Calculated properties

We ran r2SCAN meta-GGA on orthorhombic Co$_2$LaSbN (Cmcm) and found that its bulk elastic modulus is 118 GPa.

When orthorhombic AuSrSF (Cmme) is calculated with r2SCAN meta-GGA, the bulk elastic modulus is 62 GPa.

When monoclinic La$_2$N$_2$S (C2/c) is calculated with r2SCAN meta-GGA, the bulk elastic modulus is 91 GPa.

When tetragonal SnGa$_2$S (I$\bar{4}$2d) is calculated with r2SCAN meta-GGA, the bulk elastic modulus is 53 GPa.

We ran r²SCAN+U on monoclinic Mn$_3$Zn$_2$O$_8$ (C2/m) and found that its bulk elastic modulus is 163 GPa.

When ScZr2TiBi2 (I4mm) is calculated with r2SCAN meta-GGA, the bulk elastic modulus is 72 GPa.

When orthorhombic Y$_3$BS$_2$ (Fddd) is calculated with r2SCAN meta-GGA, the bulk elastic modulus is 88 GPa.

When orthorhombic ScLuO$_2$BrCl (Pmm2) is calculated with rVV10, the bulk elastic modulus is 38 GPa.